formula  space group  method  volume of the unit cell [Å³]  number of atoms in the cell  volume per atom [Å³]
LiMgPtGe  F-43m  GGA-PBEsol  236.6  16  14.79